* MgZrPt2Bi2 in I-42d: r2SCAN E_hull 0.0 meV per atom, cohesive energy of the solid 4.65 eV/atom, density of states at the Fermi level 0.03 per eV per atom, bare Sommerfeld coefficient 0.36 mJ/(mol K²), ρ_calc 11.2 g/cm³, E_form (SOC) -0.699 eV/atom
* Au1 Mg8 Pd2 in Immm, no. 71: r2SCAN E_hull 32 meV per atom, cohesive energy of the solid 2.72 eV/atom, density of states at the Fermi level 0.33 per eV per atom, bare Sommerfeld coefficient 8.5 mJ/(mol K²), ρ_calc 4.87 g/cm³, E_form (SOC) -0.426 eV/atom
* S3 Sb4 in R-3m, no. 166: r2SCAN+rVV10 E_hull 77 meV per atom, cohesive energy of the solid 3.07 eV/atom, density of states at the Fermi level 0.09 per eV per atom, bare Sommerfeld coefficient 1.40 mJ/(mol K²), ρ_calc 5.23 g/cm³, E_form (SOC) -0.143 eV/atom
* Al2 B2 Mn5 Si1 in P4/mbm, no. 127: r2SCAN E_hull 130 meV per atom, cohesive energy of the solid 4.30 eV/atom, density of states at the Fermi level 0.42 per eV per atom, bare Sommerfeld coefficient 9.9 mJ/(mol K²), ρ_calc 5.88 g/cm³
* B1 C2 La2 in C2/m, no. 12: r2SCAN E_hull 0.0 meV per atom, cohesive energy of the solid 6.29 eV/atom, density of states at the Fermi level 0.27 per eV per atom, bare Sommerfeld coefficient 3.20 mJ/(mol K²), ρ_calc 5.99 g/cm³
* H2 Na2 Pt1 in I4/mmm, no. 139: r2SCAN E_hull 2 meV per atom, cohesive energy of the solid 2.88 eV/atom, density of states at the Fermi level 0.05 per eV per atom, bare Sommerfeld coefficient 0.60 mJ/(mol K²), ρ_calc 5.69 g/cm³, E_form (SOC) -0.354 eV/atom
* Ir1 Rh1 W2 in Pmmm, no. 47: r2SCAN E_hull 19 meV per atom, cohesive energy of the solid 7.36 eV/atom, density of states at the Fermi level 0.41 per eV per atom, bare Sommerfeld coefficient 3.84 mJ/(mol K²), ρ_calc 18.64 g/cm³, E_form (SOC) -0.221 eV/atom
* Fe4 Mo1 Nb1 in F-43m, no. 216: r2SCAN E_hull 88 meV per atom, cohesive energy of the solid 5.08 eV/atom, density of states at the Fermi level 0.66 per eV per atom, bare Sommerfeld coefficient 9.36 mJ/(mol K²), ρ_calc 8.56 g/cm³
* Ag1 Br6 Ca1 Rb2 in P4/mmm, no. 123: r2SCAN+rVV10 E_hull 55 meV per atom, cohesive energy of the solid 3.17 eV/atom, density of states at the Fermi level 0.33 per eV per atom, bare Sommerfeld coefficient 7.7 mJ/(mol K²), ρ_calc 4.01 g/cm³
* Pd2 Te1 Y5 in I4/mcm, no. 140: r2SCAN E_hull 32 meV per atom, cohesive energy of the solid 4.73 eV/atom, density of states at the Fermi level 0.78 per eV per atom, bare Sommerfeld coefficient 14.64 mJ/(mol K²), ρ_calc 6.30 g/cm³, E_form (SOC) -0.843 eV/atom
* TiCrMn in Imma: r2SCAN E_hull 68 meV per atom, cohesive energy of the solid 3.81 eV/atom, density of states at the Fermi level 0.55 per eV per atom, bare Sommerfeld coefficient 3.90 mJ/(mol K²), ρ_calc 6.42 g/cm³
* Ir1 Sn1 Ti6 in Pm-3, no. 200: r2SCAN E_hull 36 meV per atom, cohesive energy of the solid 5.25 eV/atom, density of states at the Fermi level 1.08 per eV per atom, bare Sommerfeld coefficient 20.32 mJ/(mol K²), ρ_calc 7.46 g/cm³, E_form (SOC) -0.447 eV/atom
* Co2 La8 Sr1 in C2/m, no. 12: r2SCAN E_hull 86 meV per atom, cohesive energy of the solid 3.84 eV/atom, density of states at the Fermi level 0.90 per eV per atom, bare Sommerfeld coefficient 23.3 mJ/(mol K²), ρ_calc 5.97 g/cm³
* Mg6PtAu2 in P-62m: r2SCAN E_hull 0.0 meV per atom, cohesive energy of the solid 3.12 eV/atom, density of states at the Fermi level 0.31 per eV per atom, bare Sommerfeld coefficient 6.66 mJ/(mol K²), ρ_calc 7.10 g/cm³, E_form (SOC) -0.590 eV/atom
* Al1 C1 Cr1 Ta1 in P6_3mc, no. 186: r2SCAN E_hull 150 meV per atom, cohesive energy of the solid 5.97 eV/atom, density of states at the Fermi level 0.34 per eV per atom, bare Sommerfeld coefficient 3.20 mJ/(mol K²), ρ_calc 8.58 g/cm³, E_form (SOC) -0.312 eV/atom
* As2 Ni7 V1 in I4/mmm, no. 139: r2SCAN E_hull 49 meV per atom, cohesive energy of the solid 4.49 eV/atom, density of states at the Fermi level 0.62 per eV per atom, bare Sommerfeld coefficient 14.7 mJ/(mol K²), ρ_calc 8.26 g/cm³